| Crystal | Space group | System | Theory | Result | experiment |
|---|---|---|---|---|---|
| monoclinic Zn3Pt2Mg2 | C2/m | - | r2SCAN | mean atoms-in-molecules (AIM) charge on Mg 1.59 e; mean atoms-in-molecules (AIM) charge on Pt -1.83 e; mean atoms-in-molecules (AIM) charge on Zn 0.16 e | - |
| orthorhombic ordered BaTe0.5Se1.5 | Immm | - | HSE06+SOC | ratio of electrical conductivity to relaxation time at 300 K without doping 270 ×10¹⁸ per Ω m s; ratio of electrical conductivity to relaxation time at 600 K without doping 260 ×10¹⁸ per Ω m s; ratio of electrical conductivity to relaxation time at 900 K without doping 260 ×10¹⁸ per Ω m s | - |
| Sr4Bi2O | P21/m | electrons | HSE06+SOC | peak τ-scaled power factor σS²/τ at 300 K 0.85 ×10¹⁰ W/(m K² s); peak τ-scaled power factor σS²/τ at 600 K 3.6 ×10¹⁰ W/(m K² s); peak τ-scaled power factor σS²/τ at 900 K 9.7 ×10¹⁰ W/(m K² s) | - |
| orthorhombic Ga2SrTe2Se2 | Cccm | calculated at 300 K | r²SCAN+rVV10 | lattice heat conductivity 1.6 W/(m·K); phonon thermal conductivity of the isotopically pure crystal 1.6 W/(m·K); lattice thermal conductivity κ_L for 100 nm grains 1.2 W/(m·K); lattice thermal diffusivity α_L 1.2 mm²/s; isochoric volumetric heat capacity 1.33 MJ/(m³ K); heat-capacity-weighted anharmonic phonon linewidth as a percentage of frequency 1.7 | - |
| rhombohedral InNi9Sc2 | R-3m | - | r2SCAN | total magnetic moment per atom 0.2 μB/atom | - |
| Pnna GeAsSe(001) on P43212 ZnP2(001) | - | - | r²SCAN+rVV10 with HSE06 band edges | ΔE_v (GeAsSe relative to ZnP2) -0.662 eV; ΔE_c (GeAsSe relative to ZnP2) -0.510 eV | - |
| pyrope (Al2Mg3Si3O12) | - | - | BLYP | formation energy from the elements -2.9 eV atom⁻¹ | formation enthalpy = -6286.5 kJ/mol (pyrope, 298.15 K) |
| TaFeCo2 | P4/mmm | - | r2SCAN | saturation magnetization 0.68 T; spin polarisation at the Fermi level -93 % | - |